{"formula": "K2TiSi6O15", "sg": "P21", "xc": "r2SCAN meta-GGA", "K 3p orbital occupancy per atom": 6.0, "normalized first moment of the occupied K 3p projected density of states about the VBM [eV]": -11.19, "Ti 3d orbital occupancy per atom": 1.9, "normalized first moment of the occupied Ti 3d projected density of states about the VBM [eV]": -3.08, "Si 3p orbital occupancy per atom": 0.9, "normalized first moment of the occupied Si 3p projected density of states about the VBM [eV]": -4.74}
{"formula": "PdTeSe", "sg": "P21/m", "xc": "r2SCAN meta-GGA", "dNN(Pd–Se) [angstrom]": 2.57, "dNN(Pd–Te) [angstrom]": 2.65}
{"formula": "SrGa2TiO6", "sg": "C2/c", "xc": "r2SCAN meta-GGA", "dNN(Ti–O) [angstrom]": 1.82, "dNN(Ga–O) [angstrom]": 1.88, "dNN(Sr–O) [angstrom]": 2.51}
{"formula": "CH8N10", "sg": "P-1", "xc": "r2SCAN+rVV10 shifted to the HSE06 gap", "refractive index at 589 nm for light polarized at 37° to a": 1.56, "RI at 589 nm (vibration direction 21° from b)": 1.63, "refractive index at 35° from [001] at a wavelength of 589 nm": 1.74}
{"formula": "CsSrSb", "sg": "P4/nmm", "xc": "r2SCAN+rVV10", "calculated band gap [eV]": 1.78}
{"formula": "Sc2Rh5InB2", "sg": "P4/mbm", "xc": "r2SCAN meta-GGA", "shear elastic modulus [GPa]": 94.6, "Young modulus [GPa]": 245, "Poisson's ratio (μ)": 0.30, "ρ [g cm⁻³]": 8.91, "bulk modulus B [GPa]": 200, "universal anisotropy factor AU": 0.03}
{"formula": "a-Si33.33O66.67 (at.%)", "case": "Te_Si", "xc": "HSE06 hybrid DFT", "remark": "this method failed its lab check; a learned potential made the glass; HSE06 spreads holes too much in silica", "CTL standard deviation across sites, (+2/+1), relative to E_VBM [eV]": 0.35, "CTL standard deviation across sites, (+1/0), relative to E_VBM [eV]": 0.27, "CTL standard deviation across sites, (0/-1), relative to E_VBM [eV]": 0.40}
{"formula": "RaMgPH", "sg": "P3m1", "case": "+1% biaxial strain in the (0001) plane", "xc": "HSE06 hybrid DFT", "lowest zone-centre optic mode frequency (negative when imaginary) [cm-1]": 119.0}